| Compound | Space group | Functional | Result |
|---|---|---|---|
| Pt4CoFe5 | Pmmm | r²SCAN with spin–orbit coupling | magnetic anisotropy constant 4.52 MJ/m³; magnetic anisotropy energy 0.63 meV per magnetic atom; magnetic anisotropy field 6.8 T; magnetic hardness parameter 1.44; bound on the energy product 547 kJ/m³; spin magnetisation 1.66 T |
| AlCo8Y3 | R3m | r²SCAN with spin–orbit coupling | magnetic anisotropy constant 0.66 MJ/m³; magnetic anisotropy energy 0.091 meV per magnetic atom; magnetic anisotropy field 2.4 T; magnetic hardness parameter 1.30; bound on the energy product 98 kJ/m³; spin magnetisation 0.70 T |
| Ba2FeN2 | C2/m | r²SCAN with spin–orbit coupling | magnetic anisotropy constant 0.31 MJ/m³; magnetic anisotropy energy 0.20 meV per magnetic atom |
| Ga5Ir6Mn | Cmmm | r²SCAN with spin–orbit coupling | magnetic anisotropy constant 0.67 MJ/m³; magnetic anisotropy energy 0.69 meV per magnetic atom; magnetic anisotropy field 5.0 T; magnetic hardness parameter 2.76; bound on the energy product 22 kJ/m³; spin magnetisation 0.33 T |
| Mn5As | Cmmm | r²SCAN with spin–orbit coupling | magnetic anisotropy constant 0.055 MJ/m³; magnetic anisotropy energy 0.0059 meV per magnetic atom; spin magnetisation 0.40 T |
| MnPd2Pt5 | I4/mmm | r²SCAN with spin–orbit coupling | magnetic anisotropy constant 3.08 MJ/m³; magnetic anisotropy energy 2.3 meV per magnetic atom; magnetic anisotropy field 15 T; magnetic hardness parameter 3.75; bound on the energy product 55 kJ/m³; spin magnetisation 0.52 T |
| Rh4FeHf5 | P4/mmm | r²SCAN with spin–orbit coupling | magnetic anisotropy constant 0.21 MJ/m³; magnetic anisotropy energy 0.22 meV per magnetic atom |
| PdCo5 | C2/m | r²SCAN with spin–orbit coupling | magnetic anisotropy constant 0.59 MJ/m³; magnetic anisotropy energy 0.051 meV per magnetic atom; magnetic anisotropy field 0.91 T; magnetic hardness parameter 0.53; bound on the energy product 521 kJ/m³; spin magnetisation 1.62 T |
| BaSrMnWO6 | F-43m | r²SCAN with spin–orbit coupling | magnetic anisotropy constant -0.061 MJ/m³; magnetic anisotropy energy -0.051 meV per magnetic atom |
| MnTeSe4 | C2/m | r²SCAN with spin–orbit coupling | magnetic anisotropy constant 0.57 MJ/m³; magnetic anisotropy energy 0.52 meV per magnetic atom; magnetic anisotropy field 6.0 T; magnetic hardness parameter 3.51; bound on the energy product 12 kJ/m³; spin magnetisation 0.24 T |
| C14 Mn2Nb | - | r²SCAN with spin–orbit coupling | magnetic anisotropy constant 0.98 MJ/m³; magnetic anisotropy energy 0.14 meV per magnetic atom |
| MnH2Se2O8 | P2_1/c | r²SCAN with spin–orbit coupling | magnetic anisotropy constant 0.0066 MJ/m³; magnetic anisotropy energy 0.0069 meV per magnetic atom |
| Ti2CrNa2S6 | C2/m | r²SCAN with spin–orbit coupling | magnetic anisotropy constant 0.013 MJ/m³; magnetic anisotropy energy 0.017 meV per magnetic atom; spin magnetisation 0.22 T |
| Cs2PF8 | C2/m | r²SCAN with spin–orbit coupling | magnetic anisotropy constant 0.0044 MJ/m³; magnetic anisotropy energy 0.0032 meV per magnetic atom |
| MnTi2Si2 | Immm | r²SCAN with spin–orbit coupling | magnetic anisotropy constant 0.083 MJ/m³; magnetic anisotropy energy 0.037 meV per magnetic atom |
| Nb3MnMg4N8 | R-3m | r²SCAN with spin–orbit coupling | magnetic anisotropy constant -0.13 MJ/m³; magnetic anisotropy energy -0.13 meV per magnetic atom; spin magnetisation 0.30 T |